First-principles data

With DFT (r2SCAN), we obtain for the Ca-Ir-Ga compound Ca<sub>2</sub>IrGa<sub>3</sub> (P6<sub>3</sub>/mmc) a resistivity times mean free path along worst axis of 21.7 ×10⁻¹⁶ Ω m².
Calculations on Pd2Pt2Zn (Immm) with DFT (r2SCAN) yield a resistivity times mean free path along worst axis of 25.4 ×10⁻¹⁶ Ω m².
With DFT (r2SCAN), we obtain for Li2HfAl9 (P4/mmm) a resistivity times mean free path along worst axis of 19.7 ×10⁻¹⁶ Ω m².
Calculations on Y2In3SnTe6 (C2/m) with r²SCAN+rVV10 yield a resistivity times mean free path along worst axis of 74.1 ×10⁻¹⁶ Ω m².
Calculations on the Ba-Cu-In compound BaCu<sub>5</sub>In (I-4m2) with DFT (r2SCAN) yield a resistivity times mean free path along worst axis of 18.7 ×10⁻¹⁶ Ω m².
With DFT (r2SCAN), we obtain for TaV5Mo6 (Immm) a resistivity times mean free path along worst axis of 8.11 ×10⁻¹⁶ Ω m².
With DFT (r2SCAN), we obtain for Ti<sub>6</sub>O<sub>2</sub>N (Pnnm) a resistivity times mean free path along worst axis of 35.3 ×10⁻¹⁶ Ω m².
Calculations on Sn<sub>4</sub>SbSe<sub>3</sub> (I4/mmm) with r²SCAN+rVV10 yield a resistivity times mean free path along worst axis of 45.0 ×10⁻¹⁶ Ω m².
With DFT (r2SCAN), we obtain for the Hf-Nb-Ga compound Hf<sub>4</sub>NbGa<sub>3</sub> (I4/mcm) a resistivity times mean free path along worst axis of 26.2 ×10⁻¹⁶ Ω m² and a spin polarisation of current of 8 %.
Calculations on the Yb-Rh-Cu compound YbRhCu (Imma) with DFT (r2SCAN) yield a resistivity times mean free path along worst axis of 15.0 ×10⁻¹⁶ Ω m².
Calculations on Cs<sub>3</sub>Ge<sub>2</sub>S<sub>4</sub> (C2/c) with r²SCAN+rVV10 yield a resistivity times mean free path along worst axis of 454 ×10⁻¹⁶ Ω m².
Calculations on the Mn-Au-Ga compound MnAu<sub>8</sub>Ga<sub>2</sub> (P-1) with DFT (r2SCAN) yield a resistivity times mean free path along worst axis of 15.7 ×10⁻¹⁶ Ω m² and a spin polarisation of current of 4 %.
With DFT (r2SCAN), we obtain for Sr2Cu2Zn3 (C2/m) a resistivity times mean free path along worst axis of 19.6 ×10⁻¹⁶ Ω m².
With DFT (r2SCAN), we obtain for magnesium rhodium platinum boride (MgRhPt<sub>2</sub>B) (P4/mmm) a resistivity times mean free path along worst axis of 158 ×10⁻¹⁶ Ω m².
Calculations on Ca2Pt2Cu (C2/c) with DFT (r2SCAN) yield a resistivity times mean free path along worst axis of 25.7 ×10⁻¹⁶ Ω m².
With DFT (r2SCAN), we obtain for calcium iridium zinc germanide (CaIrZnGe) (R3m) a resistivity times mean free path along worst axis of 122 ×10⁻¹⁶ Ω m².
Calculations on the Y-Co-Cu compound Y<sub>2</sub>CoCu (Amm2) with DFT (r2SCAN) yield a resistivity times mean free path along worst axis of 26.5 ×10⁻¹⁶ Ω m² and a spin polarisation of current of 32 %.
With DFT (r2SCAN), we obtain for strontium ruthenium boride (Sr<sub>2</sub>Ru<sub>5</sub>B<sub>4</sub>) (Fmmm) a resistivity times mean free path along worst axis of 58.6 ×10⁻¹⁶ Ω m².
Calculations on the Nb-Fe-Co-Ir compound NbFeCoIr (Pmmm) with DFT (r2SCAN) yield a resistivity times mean free path along worst axis of 12.8 ×10⁻¹⁶ Ω m² and a spin polarisation of current of -45 %.
Calculations on the Zn-In-Ga compound ZnIn<sub>2</sub>Ga<sub>8</sub> (P4/mmm) with DFT (r2SCAN) yield a resistivity times mean free path along worst axis of 15.8 ×10⁻¹⁶ Ω m².
With DFT (r2SCAN), we obtain for niobium vanadium carbide (Nb<sub>2</sub>V<sub>2</sub>C<sub>3</sub>) (C2/m) a resistivity times mean free path along worst axis of 14.9 ×10⁻¹⁶ Ω m².
Calculations on protactinium osmium silicide (Pa<sub>2</sub>Os<sub>3</sub>Si) (R-3m) with DFT (r2SCAN) yield a resistivity times mean free path along worst axis of 18.3 ×10⁻¹⁶ Ω m².
With DFT (r2SCAN), we obtain for zirconium copper indium nitride (Zr<sub>4</sub>CuInN<sub>2</sub>) (P-6m2) a resistivity times mean free path along worst axis of 43.2 ×10⁻¹⁶ Ω m².
With DFT (r2SCAN), we obtain for LaGa3Ge (Cmcm) a resistivity times mean free path along worst axis of 32.3 ×10⁻¹⁶ Ω m².
Calculations on the Ba-Ga-Sn compound Ba<sub>4</sub>Ga<sub>3</sub>Sn (Pmm2) with DFT (r2SCAN) yield a resistivity times mean free path along worst axis of 197 ×10⁻¹⁶ Ω m² and a spin polarisation of current of 5 %.
Calculations on Sc3CoB7 (Cmcm) with DFT (r2SCAN) yield a resistivity times mean free path along worst axis of 36.3 ×10⁻¹⁶ Ω m².
Calculations on lanthanum tantalum nitride (La<sub>5</sub>TaN<sub>6</sub>) (C2/m) with DFT (r2SCAN) yield a resistivity times mean free path along worst axis of 24.8 ×10⁻¹⁶ Ω m².
With DFT (r2SCAN), we obtain for the Y-Ga-Sn compound YGaSn (I4<sub>1</sub>md) a resistivity times mean free path along worst axis of 19.8 ×10⁻¹⁶ Ω m².
Calculations on the Ti-Cu compound Ti<sub>3</sub>Cu (P4/mmm) with DFT (r2SCAN) yield a resistivity times mean free path along worst axis of 23.0 ×10⁻¹⁶ Ω m².
With DFT (r2SCAN), we obtain for NiPd3Ga (C2/m) a resistivity times mean free path along worst axis of 14.6 ×10⁻¹⁶ Ω m² and a spin polarisation of current of 44 %.
With DFT (r2SCAN), we obtain for potassium cadmium fluoride (K<sub>3</sub>CdF<sub>6</sub>) (P2<sub>1</sub>/c) a resistivity times mean free path along worst axis of 88.6 ×10⁻¹⁶ Ω m² and a spin polarisation of current of -100 %.
Calculations on lanthanum palladium silicide (LaPd<sub>4</sub>Si<sub>2</sub>) (P4<sub>2</sub>/mnm) with DFT (r2SCAN) yield a resistivity times mean free path along worst axis of 22.9 ×10⁻¹⁶ Ω m².